Calculated properties

Within LDA, neutral N in an interstitial position in Y4AsTe3 (Cmmm, orthorhombic) (32-atom simulation cell, with respect to the elemental phases) (remark: doubtful: it includes the strain energy of another functional's geometry) is found to have an energy of formation of -1.76 eV. Neutral interstitial As in Cs2Sr2AsBi (P4mm, tetragonal) (24-atom simulation cell, with respect to the elemental phases) was studied in SevenNet-0 (machine-learned potential) (remark: doubtful: it relaxed to a cell whose proportions differ from the given one's by over 8%), where its energy of formation equals -0.13 eV. Within WC, a neutral Si vacancy (next to 4 Mo, 1 Nb and 5 Si) in NbWMo2Si8 (I4/mmm) (24-atom cell, from the pure elements) (remark: doubtful: it includes the strain energy of another functional's geometry) is found to have an energy of formation of 3.35 eV. A neutral Al vacancy in ZnAl2O4 spinel (Fd-3m) (Al-rich) was studied in r2SCAN, where its energy of formation equals 12.81 eV. Within MACE-MPA-0 (machine-learned potential), a neutral vacancy on the H sublattice in a sheet of H2Cd2O3 (28-atom simulation cell, with respect to the elemental phases) is found to have an energy of formation of 2.60 eV. Within r2SCAN, a neutral Pd vacancy in Zr2MnPd (P4/mmm) (Pd-rich) is found to have an energy of formation of 2.09 eV. Within r2SCAN, a neutral Sb vacancy (8-fold site) in CsKSb3 (Fmmm) (30-atom cell, from the pure elements) is found to have an energy of formation of 1.29 eV. A neutral Cd vacancy (site 3 of 3) in Cd3Zn4Te7 (R3m) (42-atom cell, from the pure elements) was studied in LDA (remark: doubtful: it includes the strain energy of another functional's geometry), where its energy of formation equals 2.39 eV. Within SCAN+rVV10, neutral Li in an interstitial position in CsGeO6I (P312, trigonal) (27-atom simulation cell, with respect to the elemental phases) (remark: doubtful: it includes the strain energy of another functional's geometry) is found to have an energy of formation of -2.39 eV. A neutral Sn-on-Si antisite defect (site 2 of 5) in SnSi11 (C222, orthorhombic) (Si-rich environment, 48 atoms per supercell) was studied in r2SCAN, where its energy of formation equals -0.13 eV. Within PBEsol, a neutral vacancy on the Cu sublattice (site 1 of 3) in CaCu12 (C2/m, monoclinic) (Ca-rich environment, 26 atoms per supercell) is found to have an energy of formation of 1.14 eV. Within optB88-vdW, a neutral vacancy on the Sb sublattice (next to 1 Ga and 3 In) in In3GaP2Sb2 (Pm, monoclinic) (32-atom simulation cell, with respect to the elemental phases) (remark: doubtful: it includes the strain energy of another functional's geometry) is found to have an energy of formation of 0.46 eV. Within PET-OMat-S (machine-learned potential), a neutral vacancy on the Ti sublattice (14-fold site) in Ti2Ni2Cu2InAl (P-4m2, tetragonal) (32-atom simulation cell, with respect to the elemental phases) is found to have an energy of formation of 2.12 eV. Within r²SCAN+U, a neutral vacancy on the O sublattice in Magnéli phase Ti9O17 (Wyckoff position 2i (0.13, 0.29, 0.04), O-rich limit) is found to have an energy of formation of 5.26 eV. A neutral Li interstitial in HfZr3Se8 (R-3m) (24-atom cell, from the pure elements) was studied in r²SCAN+rVV10 (remark: doubtful: it includes the strain energy of another functional's geometry), where its energy of formation equals -1.87 eV. Within PBEsol, a neutral N interstitial in Al2NP (Pmn21) (32-atom cell, from the pure elements) is found to have an energy of formation of 0.35 eV. A neutral Zr-on-Ni antisite in ZrNi4Ga (F-43m) (24-atom cell, from the pure elements) was studied in SCAN (remark: doubtful: it includes the strain energy of another functional's geometry), where its energy of formation equals 1.04 eV. Within PBEsol, a neutral Ir vacancy in Fr3IrF6 (Fm-3m) (40-atom cell, from the pure elements) is found to have an energy of formation of 2.07 eV. Within r2SCAN, a neutral vacancy on the Rh sublattice in Remeika phase Sr3Rh4Sn13 (rhodium chemical potential at its upper limit) is found to have an energy of formation of 2.34 eV. Within PBEsol, a neutral vacancy on the Co sublattice in CoPt4 (I4/mmm, tetragonal) (Co-rich environment, 25 atoms per supercell) is found to have an energy of formation of 1.52 eV. A neutral vacancy on the Al sublattice in SrAl2As2 (R-3m, rhombohedral) (35-atom simulation cell, with respect to the elemental phases) was studied in PBEsol, where its energy of formation equals 2.20 eV. A neutral Ga-on-Al antisite defect in Ga2AlN3 (C2221, orthorhombic) (48-atom simulation cell, with respect to the elemental phases) was studied in PET-OMat-S (machine-learned potential), where its energy of formation equals 1.87 eV. A neutral vacancy on the Nb sublattice in NbTi3Si3Ge (Pm, monoclinic) (32-atom simulation cell, with respect to the elemental phases) was studied in SG4 (remark: doubtful: it includes the strain energy of another functional's geometry), where its energy of formation equals 1.69 eV. Within r2SCAN, a neutral Sn-on-Mg antisite (next to 12 Mg) in Mg14YSn (P-6m2) (32-atom cell, from the pure elements) is found to have an energy of formation of -0.22 eV.